SOGGA gives Li6PO5Cl (F-43m) a cell volume V (Z = 4) of 551.7 Å³.
mBEEF gives Cd₄Bi₂O (I4/mmm) a cell volume V of 337.2 Å³, a number of atoms in the cell of 14 and a volume per atom of 24.08 Å³.
PET-MAD-S 1.6 (machine-learned potential) predicts that CsKTeCl₆ (F4̄3m) has a cell volume V (Z = 4) of 1113 Å³.
optB88-vdW predicts that TiCuZnIn (F4̄3m) has a cell volume V of 257.2 Å³ and a number of atoms in the cell of 16.
DFT-r2SCAN gives theta-Al₂O₃ (C2/m) a cell volume V (Z = 4) of 187.0 Å³ and a volume per atom of 9.351 Å³.
DFT-r2SCAN gives In₂Ga₃P₄As (Imm2) a cell volume V of 455.9 Å³, a number of atoms in the cell of 20 and a volume per atom of 22.80 Å³.
PET-MAD-S 1.6 (machine-learned potential) gives RbBr₃ (I4/mmm) a cell volume V of 279.4 Å³ and a number of formula units Z of 2.
r2SCAN+U predicts that Ni₅SiO₈ (P3̄1m) has a cell volume V of 293.7 Å³ and a number of atoms in the cell of 28.